Computed values

When rock-salt plutonium arsenide is calculated with r²SCAN+rVV10, the absorption cross section per particle volume (C_abs/V) for a small sphere immersed in water, 400 to 700 nm is 14 μm²/μm³ and the absorption cross section per particle volume (C_abs/V) for a small sphere immersed in water, 700 to 1350 nm is 7.3 μm²/μm³.

We ran DFT-r2SCAN on Sc5Si3/ZnO(0001) and found that its specific interfacial energy is -4.31 J/m^2.

We ran DFT-r2SCAN on monoclinic Sn3PbS3Se [Cm] (remark: doubtful: the gap is so narrow that the bands may be inverted) and found that its CBM effective mass is 0.24 m₀.

When orthorhombic Y2Mg3Ni2 [Cmmm] is calculated with DFT-r2SCAN, the Y-site V_zz is 2.40 ×10²¹ V/m², the electric field gradient asymmetry η at the yttrium nucleus is 0.81, the Ni-site V_zz is 5.65 ×10²¹ V/m², the electric field gradient asymmetry η at the nickel nucleus is 0.61, the Ni quadrupolar coupling constant C_Q (absolute value) is 22.1 MHz and the highest-frequency Ni NQR line is 11.7 MHz.